Computed values

Compound & Space group & System & Theory & γ_surf [J m-2] \\
\hline
HfZr3O8 & P-1 & (102) surface & r2SCAN meta-GGA & 1.5 \\